{"compound": "InPbClI2", "space_group": "Cmcm", "system": "nanosheet, 1 layer", "method": "HSE06", "surface electron affinity (EA) [eV]": 3.08}
{"compound": "yttrium pentaphosphide (YP5)", "space_group": "P2_1/m", "system": "(1 0 -2) surface plane, outermost layer a half-occupied layer of P, subsurface YP2, from the bulk band edges", "method": "HSE06", "surface electron affinity (EA) [eV]": 5.31}
{"compound": "Ag2AlBS4", "space_group": "I-4", "system": "(1 0 1) surface plane, outermost layer Ag, subsurface S, from the bulk band edges", "method": "HSE06", "surface electron affinity (EA) [eV]": 2.88}
{"compound": "InGa3P3Sb", "space_group": "P3m1", "system": "(11-20) surface, 10.1 Å film", "method": "LDA", "surface electron affinity (EA) [eV]": 4.15}
{"compound": "mercury(II) selenide (HgSe)", "space_group": "Pnma", "system": "nanosheet, 2 layers", "method": "HISS", "surface electron affinity (EA) [eV]": 4.21}
{"compound": "Sr3Ge2B6O16", "space_group": "P-1", "system": "(0 0 1) surface plane, outermost layer a half-occupied layer of O, subsurface GeO, a half-occupied layer of O and BO, from the bulk band edges", "method": "HSE06", "surface electron affinity (EA) [eV]": 4.70}
{"compound": "Y2ZnO4 (yttrium zinc oxide)", "space_group": "C2/m", "system": "(3 1 1) surface plane, outermost layer 2 Y, subsurface ZnO4, from the bulk band edges", "method": "r2SCAN", "surface electron affinity (EA) [eV]": 1.63}
{"compound": "CaPtH4 (calcium platinum hydride)", "space_group": "Immm", "system": "(1 0 0) surface plane, 7.7 Å film", "method": "LDA", "surface electron affinity (EA) [eV]": 4.09}
{"compound": "Bi3(TeO6)(BO3)", "space_group": "P6_3", "system": "(11-20) surface plane, outermost layer Bi, subsurface Bi and 2 O, from the bulk band edges", "method": "HSE06", "surface electron affinity (EA) [eV]": 2.76}
{"compound": "thortveitite-type scandium pyrosilicate", "system": "(1 1 0) surface plane, outermost layer 2 O, subsurface Sc, from the bulk band edges", "method": "r2SCAN", "surface electron affinity (EA) [eV]": 2.95}
{"compound": "CdInPSe", "space_group": "R3m", "system": "(11-20) surface plane, 6.3 Å film", "method": "r2SCAN+D4", "surface electron affinity (EA) [eV]": 4.09}
{"compound": "BaGdFe2O5", "space_group": "Pmma", "system": "(201) surface, ending in half a plane of Ba over 2 O, from the bulk band edges", "method": "r2SCAN+U", "surface electron affinity (EA) [eV]": 1.65}
{"compound": "calcium dicarbide (CaC2)", "space_group": "I4/mmm", "system": "(0 0 1) surface plane, outermost layer C, subsurface Ca, from the bulk band edges", "method": "HSE06", "surface electron affinity (EA) [eV]": 4.23}
{"compound": "ordered GaP0.8Sb0.2", "space_group": "Cm", "system": "(0 1 0) surface plane, 5.9 Å film", "method": "r2SCAN", "surface electron affinity (EA) [eV]": 4.88}
{"compound": "CrTiTaO6 (chromium titanium tantalum oxide)", "space_group": "P4_2nm", "system": "(1 0 0) surface plane, outermost layer 3 O, subsurface CrTiTa, from the bulk band edges", "method": "r2SCAN+U", "surface electron affinity (EA) [eV]": 5.27}
{"compound": "C2H4LiO5P", "space_group": "P21/c", "system": "(001) surface, ending in H over LiO, from the bulk band edges", "method": "HSE06", "surface electron affinity (EA) [eV]": 1.06}
{"compound": "TaMoO4 (tantalum molybdenum oxide)", "space_group": "Cmmm", "system": "(1 1 1) surface plane, outermost layer 2 O, subsurface TaMo, from the bulk band edges", "method": "r2SCAN+U", "surface electron affinity (EA) [eV]": 4.07}
{"compound": "perovskite YTiO3", "space_group": "Pnma", "system": "(001) surface, ending in 2 O over O, from the bulk band edges", "method": "r2SCAN", "surface electron affinity (EA) [eV]": 2.68}
{"compound": "Bi6MgNb3O18 (bismuth magnesium niobium oxide)", "space_group": "P1", "system": "(1 0 0) surface plane, outermost layer O, subsurface O, Bi and MgO2, from the bulk band edges", "method": "HSE06", "surface electron affinity (EA) [eV]": 5.98}
{"compound": "C6H8KN5O2", "space_group": "C2/c", "system": "(10-1) surface, ending in half a plane of K over 2 H, from the bulk band edges", "method": "HSE06", "surface electron affinity (EA) [eV]": 1.47}
{"compound": "Cd3BeS4 (cadmium beryllium sulfide)", "space_group": "I-42m", "system": "(1 1 0) surface plane, outermost layer CdBeS2, subsurface S, from the bulk band edges", "method": "HSE06", "surface electron affinity (EA) [eV]": 4.10}
{"compound": "ordered ZnSe0.5S0.5", "space_group": "P3m1", "system": "(11-20) surface plane, outermost layer Zn2SeS, subsurface Zn2SeS, from the bulk band edges", "method": "HSE06", "surface electron affinity (EA) [eV]": 3.63}
{"compound": "KP", "space_group": "P212121", "system": "(010) surface, ending in K over P and K, from the bulk band edges", "method": "HSE06", "surface electron affinity (EA) [eV]": 0.29}
{"compound": "MgZn2N2 (magnesium zinc nitride)", "space_group": "P-3m1", "system": "(11-20) surface plane, 5.0 Å film", "method": "r2SCAN", "surface electron affinity (EA) [eV]": 4.85}